DFT results

Within r2SCAN+rVV10 with HSE06 band edges, H_i in Ba1 F10 Te2 (space group C2/c, #15) is found to have a zero phonon line (hole capture at charge -1) of 3.73 eV, a relaxation energy (hole capture at charge -1) of 2.48 eV, an emission peak if radiative (hole capture at charge -1) of 1.25 eV and an emission width at 300 K (hole capture at charge -1) of 0.87 eV.
V_S in defect chalcopyrite zinc thiogallate was studied in r2SCAN with HSE06 band edges (remark: further charges may be stable), where its zero phonon line (electron capture at charge +2) equals 1.88 eV, its relaxation energy (electron capture at charge +2) equals 1.05 eV, its mean phonon energy (electron capture at charge +2) equals 15 meV, its lower bound on the Huang Rhys factor (electron capture at charge +2) equals 69.5, its classical barrier to nonradiative capture (electron capture at charge +2) equals 0.16 eV and its emission peak if radiative (electron capture at charge +2) equals 0.83 eV.
Within r2SCAN with HSE06 band edges, V_S in Al5 As3 S3 (space group Pmm2, #25) (Wyckoff site 2h, x = 0.5, y = 0.34, z = 0.27) is found to have a zero phonon line (hole capture at charge -1) of 1.65 eV, a relaxation energy (hole capture at charge -1) of 0.48 eV, a mean phonon energy (hole capture at charge -1) of 29 meV, a classical barrier to nonradiative capture (hole capture at charge -1) of 0.73 eV, an emission peak if radiative (hole capture at charge -1) of 1.18 eV and an emission width at 300 K (hole capture at charge -1) of 0.39 eV.
N_O in alumotantite (aluminum tantalate) (Wyckoff position 8d at (0.23, 0.19, 0.08)) was studied in r2SCAN with HSE06 band edges, where its zero phonon line (electron capture at charge 0) equals 2.77 eV.